Task: estimate the r2SCAN+rVV10 with HSE06 band edges result for an antimony telluride/germanium monohydride heterobilayer (remark: this method failed a lab check: barrier for holes).
Answer: valence band offset of the bottom layer with respect to the top layer 0.0578 eV

Q: What does r2SCAN+rVV10 with HSE06 band edges give for a gallium germanium telluride/WSi<sub>2</sub>N<sub>4</sub> heterobilayer (remark: this method failed a lab check: barrier for holes)?
A: The valence band offset of the bottom layer with respect to the top layer is -0.407 eV.

Q: What does r2SCAN+rVV10 with HSE06 band edges give for a magnesium bromide/In2Se3-oct heterobilayer (remark: this method failed a lab check: barrier for holes)?
A: The valence band offset of the bottom layer with respect to the top layer is 1.15 eV.

Task: estimate the r2SCAN+rVV10 with HSE06 band edges result for an In2Se3-oct/platinum dioxide heterobilayer (remark: this method failed a lab check: barrier for holes).
Answer: valence band offset of the bottom layer with respect to the top layer -1.207 eV

Task: estimate the r2SCAN+rVV10 with HSE06 band edges result for a tin disulfide/molybdenum trioxide heterobilayer (remark: this method failed a lab check: barrier for holes).
Answer: valence band offset of the bottom layer with respect to the top layer -2.053 eV

Q: What does r2SCAN+rVV10 with HSE06 band edges give for a WSeTe/MgAl<sub>2</sub>Se<sub>4</sub> heterobilayer (remark: this method failed a lab check: barrier for holes)?
A: The valence band offset of the bottom layer with respect to the top layer is -0.708 eV.

Q: What does r2SCAN+rVV10 with HSE06 band edges give for Mo0.5W0.5Te2 on WSe2 (remark: this method failed a lab check: barrier for holes)?
A: The valence band offset of the bottom layer with respect to the top layer is -0.284 eV.

Q: What does r2SCAN+rVV10 with HSE06 band edges give for a tin monosulfide/zirconium disulfide heterobilayer (remark: unreliable, as it has next to no gap; this method failed a lab check: barrier for holes)?
A: The valence band offset of the bottom layer with respect to the top layer is -1.469 eV.

Task: estimate the r2SCAN+rVV10 with HSE06 band edges result for an indium monoselenide/zirconium diselenide heterobilayer (remark: this method failed a lab check: barrier for holes).
Answer: valence band offset of the bottom layer with respect to the top layer 0.485 eV

Task: estimate the r2SCAN+rVV10 with HSE06 band edges result for PbBi2Te4 on HfS3 (remark: this method failed a lab check: barrier for holes).
Answer: valence band offset of the bottom layer with respect to the top layer -0.988 eV

Task: estimate the r2SCAN+rVV10 with HSE06 band edges result for a phosphorene/titanium nitride bromide heterobilayer (remark: unreliable, as it has next to no gap; this method failed a lab check: barrier for holes).
Answer: valence band offset of the bottom layer with respect to the top layer -0.949 eV

Task: estimate the r2SCAN+rVV10 with HSE06 band edges result for an In2Se3-oct/germanium diiodide heterobilayer (remark: this method failed a lab check: barrier for holes).
Answer: valence band offset of the bottom layer with respect to the top layer 0.572 eV

Q: What does r2SCAN+rVV10 with HSE06 band edges give for an yttrium oxyiodide/tin diselenide heterobilayer (remark: this method failed a lab check: barrier for holes)?
A: The valence band offset of the bottom layer with respect to the top layer is 0.364 eV.

Q: What does r2SCAN+rVV10 with HSE06 band edges give for MoSTe on PtSe2 (remark: this method failed a lab check: barrier for holes)?
A: The valence band offset of the bottom layer with respect to the top layer is -0.906 eV.

Q: What does r2SCAN+rVV10 with HSE06 band edges give for an In2Se3-oct/gallium(II) sulfide heterobilayer (remark: this method failed a lab check: barrier for holes)?
A: The valence band offset of the bottom layer with respect to the top layer is 0.0340 eV.

Task: estimate the r2SCAN+rVV10 with HSE06 band edges result for Mo0.75W0.25S2 on WTeS (remark: this method failed a lab check: barrier for holes).
Answer: valence band offset of the bottom layer with respect to the top layer 0.140 eV

Q: What does r2SCAN+rVV10 with HSE06 band edges give for a zirconium trisulfide/SiH heterobilayer (remark: this method failed a lab check: barrier for holes)?
A: The valence band offset of the bottom layer with respect to the top layer is 1.09 eV.

Q: What does r2SCAN+rVV10 with HSE06 band edges give for a Mo<sub>0.5</sub>W<sub>0.5</sub>S<sub>2</sub>/HfSeS heterobilayer (remark: this method failed a lab check: barrier for holes)?
A: The valence band offset of the bottom layer with respect to the top layer is -0.059 eV.

Q: What does r2SCAN+rVV10 with HSE06 band edges give for a platinum ditelluride/PtTeSe heterobilayer (remark: unreliable, as it has next to no gap; this method failed a lab check: barrier for holes)?
A: The valence band offset of the bottom layer with respect to the top layer is -0.803 eV.

Task: estimate the r2SCAN+rVV10 with HSE06 band edges result for PtTeSe on MoSTe (remark: unreliable, as it has next to no gap; this method failed a lab check: barrier for holes).
Answer: valence band offset of the bottom layer with respect to the top layer 0.670 eV

Q: What does r2SCAN+rVV10 with HSE06 band edges give for a WSi<sub>2</sub>N<sub>4</sub>/hafnium nitride chloride heterobilayer (remark: this method failed a lab check: barrier for holes)?
A: The valence band offset of the bottom layer with respect to the top layer is -1.834 eV.

Q: What does r2SCAN+rVV10 with HSE06 band edges give for a WSTe/palladium diselenide heterobilayer (remark: this method failed a lab check: barrier for holes)?
A: The valence band offset of the bottom layer with respect to the top layer is -1.232 eV.

Q: What does r2SCAN+rVV10 with HSE06 band edges give for a MoTeS/phosphorene heterobilayer (remark: this method failed a lab check: barrier for holes)?
A: The valence band offset of the bottom layer with respect to the top layer is 0.806 eV.